{"formula": "RhPdGa2", "sg": "C2/m", "xc": "r2SCAN meta-GGA", "number of electrons in occupied 4p states per Ga atom": 2.1, "barycentre of the filled part of the Ga 4p band referenced to the Fermi energy [eV]": -4.62}
{"formula": "KRh2As2", "sg": "I4/mmm", "xc": "r2SCAN meta-GGA", "number of electrons in occupied 3p states per K atom": 6.0, "barycentre of the filled part of the K 3p band referenced to the Fermi energy [eV]": -15.34, "number of electrons in occupied 4d states per Rh atom": 8.2, "barycentre of the filled part of the Rh 4d band referenced to the Fermi energy [eV]": -3.50, "number of electrons in occupied 4s states per As atom": 1.7, "barycentre of the filled part of the As 4s band referenced to the Fermi energy [eV]": -11.96}
{"formula": "Mn(VO)2(PO4)2", "sg": "P21/c", "xc": "r2SCAN+U", "number of electrons in occupied 2p states per O atom": 5.0, "mean energy of the filled oxygen 2p states measured from the valence band edge [eV]": -4.16}
{"formula": "Mg2MnWO6", "sg": "P21/c", "xc": "r2SCAN+U", "number of electrons in occupied 3d states per Mn atom": 5.1, "mean energy of the filled manganese 3d states measured from the valence band edge [eV]": -2.72, "number of electrons in occupied 5d states per W atom": 3.0, "mean energy of the filled tungsten 5d states measured from the valence band edge [eV]": -5.87, "number of electrons in occupied 2p states per O atom": 5.1, "mean energy of the filled oxygen 2p states measured from the valence band edge [eV]": -3.94}
{"formula": "barite-type CaSO4", "xc": "r2SCAN meta-GGA", "number of electrons in occupied 3p states per S atom": 1.2, "mean energy of the filled sulfur 3p states measured from the valence band edge [eV]": -6.04, "number of electrons in occupied 2p states per O atom": 5.0, "mean energy of the filled oxygen 2p states measured from the valence band edge [eV]": -2.75}
{"formula": "C20H14OS", "sg": "P21/m", "xc": "r2SCAN+rVV10", "number of electrons in occupied 2p states per C atom": 2.7, "mean energy of the filled carbon 2p states measured from the valence band edge [eV]": -5.53, "number of electrons in occupied 1s states per H atom": 0.7, "mean energy of the filled hydrogen 1s states measured from the valence band edge [eV]": -6.24, "number of electrons in occupied 2p states per O atom": 4.6, "mean energy of the filled oxygen 2p states measured from the valence band edge [eV]": -3.79}
{"formula": "Ca3AlN3", "sg": "Cmcm", "xc": "r2SCAN meta-GGA", "number of electrons in occupied 3p states per Al atom": 1.2, "mean energy of the filled aluminum 3p states measured from the valence band edge [eV]": -2.49, "number of electrons in occupied 2p states per N atom": 4.7, "mean energy of the filled nitrogen 2p states measured from the valence band edge [eV]": -1.63}
{"formula": "ThP2S6", "sg": "P42/m", "xc": "r2SCAN+rVV10", "number of electrons in occupied 6d states per Th atom": 2.2, "number of electrons in occupied 5f states per Th atom": 0.6, "mean energy of the filled thorium 5f states measured from the valence band edge [eV]": -1.27, "number of electrons in occupied 3p states per P atom": 2.9, "number of electrons in occupied 3p states per S atom": 4.4, "mean energy of the filled sulfur 3p states measured from the valence band edge [eV]": -2.05}
{"formula": "Ba2Pt12Ga7", "sg": "P-6", "xc": "r2SCAN meta-GGA", "number of electrons in occupied 5p states per Ba atom": 5.9, "barycentre of the filled part of the Ba 5p band referenced to the Fermi energy [eV]": -13.04, "number of electrons in occupied 5d states per Pt atom": 9.1, "barycentre of the filled part of the Pt 5d band referenced to the Fermi energy [eV]": -3.35, "number of electrons in occupied 4s states per Ga atom": 1.2, "barycentre of the filled part of the Ga 4s band referenced to the Fermi energy [eV]": -7.20}
{"formula": "Sc3InO", "sg": "Pm-3m", "xc": "r2SCAN meta-GGA", "number of electrons in occupied 2p states per O atom": 4.9, "barycentre of the filled part of the O 2p band referenced to the Fermi energy [eV]": -7.09}
{"formula": "Rh6AuIn5", "sg": "Cmmm", "xc": "r2SCAN meta-GGA", "number of electrons in occupied 4d states per Rh atom": 8.5, "barycentre of the filled part of the Rh 4d band referenced to the Fermi energy [eV]": -2.24, "number of electrons in occupied 5d states per Au atom": 9.6, "barycentre of the filled part of the Au 5d band referenced to the Fermi energy [eV]": -4.36, "number of electrons in occupied 5s states per In atom": 1.0, "barycentre of the filled part of the In 5s band referenced to the Fermi energy [eV]": -6.74}
{"formula": "YNi2Ge", "sg": "R-3m", "xc": "r2SCAN meta-GGA", "number of electrons in occupied 4d states per Y atom": 2.0, "barycentre of the filled part of the Y 4d band referenced to the Fermi energy [eV]": -2.58, "number of electrons in occupied 3d states per Ni atom": 8.9, "barycentre of the filled part of the Ni 3d band referenced to the Fermi energy [eV]": -2.11, "number of electrons in occupied 4s states per Ge atom": 1.4, "barycentre of the filled part of the Ge 4s band referenced to the Fermi energy [eV]": -9.79}
{"formula": "Pd4Cu3In", "sg": "P4/mmm", "xc": "r2SCAN meta-GGA", "number of electrons in occupied 5p states per In atom": 2.1, "barycentre of the filled part of the In 5p band referenced to the Fermi energy [eV]": -3.91}
{"formula": "Tl2Ag2NpS4", "sg": "C2/m", "xc": "r2SCAN meta-GGA", "number of electrons in occupied 5f states per Np atom": 4.0, "mean energy of the filled neptunium 5f states measured from the valence band edge [eV]": -0.95, "number of electrons in occupied 3p states per S atom": 4.6, "mean energy of the filled sulfur 3p states measured from the valence band edge [eV]": -2.53}
{"formula": "AcCmV2O8", "sg": "I-4m2", "xc": "r2SCAN meta-GGA", "number of electrons in occupied 6d states per Ac atom": 1.0, "mean energy of the filled actinium 6d states measured from the valence band edge [eV]": -2.86, "number of electrons in occupied 5f states per Ac atom": 0.4, "mean energy of the filled actinium 5f states measured from the valence band edge [eV]": -2.18, "per-atom curium 6d orbital population (occupied states)": 1.1, "occupied Cm 6d band center relative to the VBM [eV]": -2.88}
{"formula": "Mo2CrB2", "sg": "P4/mbm", "xc": "r2SCAN meta-GGA", "number of electrons in occupied 4d states per Mo atom": 5.1, "barycentre of the filled part of the Mo 4d band referenced to the Fermi energy [eV]": -3.70, "number of electrons in occupied 3d states per Cr atom": 5.0, "barycentre of the filled part of the Cr 3d band referenced to the Fermi energy [eV]": -2.44, "number of electrons in occupied 2p states per B atom": 2.5, "barycentre of the filled part of the B 2p band referenced to the Fermi energy [eV]": -4.67}